Cd4Te3S (Pmm2) was studied in HSE06 + SOC, where its intrinsic σ/τ at 600 K equals 4e-05 ×10¹⁸ per Ω m s and its intrinsic σ/τ at 900 K equals 0.0032 ×10¹⁸ per Ω m s.

Within r2SCAN + SOC, AgCd2AlTe4 (I-42m) is found to have an intrinsic σ/τ at 900 K of 0.0019 ×10¹⁸ per Ω m s.

monoclinic La2AuAs2O (C2/m, No. 12) was studied in HSE06 + SOC, where its undoped electrical conductivity over relaxation time along the best-conducting direction at 300 K equals 0.021 ×10¹⁸ per Ω m s, its undoped electrical conductivity over relaxation time along the best-conducting direction at 600 K equals 0.71 ×10¹⁸ per Ω m s, its undoped electrical conductivity over relaxation time along the best-conducting direction at 900 K equals 2.7 ×10¹⁸ per Ω m s, its intrinsic conductivity per relaxation time σ/τ at 300 K along the second most conductive axis equals 0.011 ×10¹⁸ per Ω m s, its intrinsic conductivity per relaxation time σ/τ at 600 K along the second most conductive axis equals 0.52 ×10¹⁸ per Ω m s and its intrinsic conductivity per relaxation time σ/τ at 900 K along the second most conductive axis equals 2.5 ×10¹⁸ per Ω m s.

famatinite Cu3SbS4 (I-42m) was studied in r2SCAN + SOC (remark: The undoped crystal's own electrons and holes change the coefficient by 10 μV/K or more up to 10²¹ per cm³ at 300 K, up to 10²¹ at 600 K and up to 10²¹ at 900 K, and the second set's often at heavier doping and lower temperature too. Those values hang on the overlap, and on giving electrons and holes the same relaxation time. r2SCAN can close a real gap. HSE06 gives these bands a gap of 0.43 eV), where its undoped electrical conductivity over relaxation time along the a axis at 300 K equals 21 ×10¹⁸ per Ω m s, its undoped electrical conductivity over relaxation time along the a axis at 600 K equals 27 ×10¹⁸ per Ω m s, its undoped electrical conductivity over relaxation time along the a axis at 900 K equals 35 ×10¹⁸ per Ω m s, its σc/τ (undoped, 300 K) equals 15 ×10¹⁸ per Ω m s, its σc/τ (undoped, 600 K) equals 17 ×10¹⁸ per Ω m s and its σc/τ (undoped, 900 K) equals 21 ×10¹⁸ per Ω m s.